Ca₂IrZn₆(0001) (P-3m1) (thickness t = 11.9 Å) was studied in DFT-PBEsol, where its workfunction equals 4.15 eV.
Within DFT-PBEsol, Cd₆S₄TeSe (Cm) (remark: doubtful) is found to have a static εr of 10.4.
Within r2SCAN+rVV10, La₅Sn₂Bi₂ (Cmce) is found to have a N(EF) including spin-orbit coupling of 0.66 per eV per atom.
Within DFT-HSE06, the point defect F_O in AuAsOS (P2₁) (site at 0.08 -0.08 0.47, multiplicity 2, Wyckoff letter a) is found to have a trap level Et − Ev (1+/0) of 1.47 eV, a trap depth Ec − Et (1+/0) of 1.39 eV, a trap level Et − Ev (0/1−) of 1.58 eV and a trap depth Ec − Et (0/1−) of 1.29 eV.
Hf₄Zn₂Al₅ (P2/m) was studied in DFT-r2SCAN, where its spectral reflectance R(λ) at 450 nm equals 51 %, its spectral reflectance R(λ) at 550 nm equals 55 %, its spectral reflectance R(λ) at 633 nm equals 56 % and its spectral reflectance R(λ) at 650 nm equals 56 %.
Mg₂TaN₃ (Cmc2₁) was studied in DFT-r2SCAN, where its calculated energy band gap equals 3.42 eV.
Within DFT-r2SCAN, SrRh2Sb (R-3m) is found to have a strontium 4d density of states at the Fermi energy per eV per strontium atom of 0.23, a rhodium 4d density of states at the Fermi energy per eV per rhodium atom of 0.54, an antimony 5s density of states at the Fermi energy per eV per antimony atom of 0.021 and an antimony 5p density of states at the Fermi energy per eV per antimony atom of 0.40.
Within DFT-r2SCAN, NdZn3 (Pnma) is found to have a hyperbolic spectral bandwidth Δ(ħω) of 0.00 eV and an absorptive part ε2 of the interband dielectric function averaged from 800 to 2500 nm of 40.
VGaSe2 (R-3m) was studied in DFT-r2SCAN, where its atomic volume equals 21.0 A^3/atom.
Within DFT-r2SCAN, UIr (Cmcm) is found to have a mean Bader atomic volume of uranium of 19.6 Å³ and a mean Bader atomic volume of iridium of 22.8 Å³.
CaFe2Al10 (Cmcm) was studied in DFT-r2SCAN, where its calculated energy band gap equals 0.00 eV.
Zr₅SiBi₃ (P6₃/mcm) was studied in DFT-r2SCAN, where its average Bader charge of Zr equals 1.12 e, its average Bader charge of Si equals -1.46 e and its average Bader charge of Bi equals -1.39 e.
TlIn₂PuI₆ (R3) was studied in r2SCAN+rVV10, where its atomic volume equals 45.2 A^3/atom.
ZrTi2Ni4Sb4 (I-42m) was studied in r2SCAN + spin-orbit coupling (remark: The undoped crystal's own electrons and holes change the coefficient by 10 μV/K or more up to 10¹⁸ per cm³ at 600 K and up to 10¹⁹ at 900 K, and the second set's often at heavier doping and lower temperature too. Those values, of which some even have their sign reversed, hang on the gap, and on giving electrons and holes the same relaxation time. HSE06 gives these bands a gap of 0.92 eV), where its Seebeck coefficient α at 600 K without doping equals -120 μV K⁻¹ and its Seebeck coefficient α at 900 K without doping equals -146 μV K⁻¹.
Within MS-B86bl, Hf4CO (Imma) is found to have a calculated energy band gap of 0.00 eV.
Within DFT-r2SCAN, ullmannite-type BiIrS is found to have a mean Bi on-site force constant of 216 N/m, a mean Ir on-site force constant of 236 N/m and a mean S on-site force constant of 168 N/m.